First-principles data

Task: estimate the PBEsol result for hexagonal TaNb5Te6 in P-62m, #189.
Answer: density of electronic states g(E) within roughly 0.4 eV on either side of the Fermi level 0.687 states/eV per atom, arithmetic mean of the Voigt and Reuss shear moduli 70.77 GPa, E_Hill 180.6 GPa, highest Γ-point phonon frequency of the simulation cell 238.5 1/cm, alloy formation enthalpy from the P-6m2 parent compounds NbTe and TaTe -2.919 meV/atom and VRH Poisson's ratio 0.276

Task: estimate the r2SCAN result for SrRhSi2 in R-3m.
Answer: ρλ product along the least favorable axis 26.8 ×10⁻¹⁶ Ω m²

Q: What does r2SCAN+rVV10 give for orthorhombic V2O5 in Pnma, #62?
A: The average on-site harmonic force constant for vanadium is 759 N/m and the average on-site harmonic force constant for oxygen is 276 N/m.

Q: What does BEEF-vdW give for Al7P6Sb in Cm (+1.5% uniaxial strain along [010])?
A: The directionally averaged hole effective mass (harmonic mean) is 0.385 mₑ.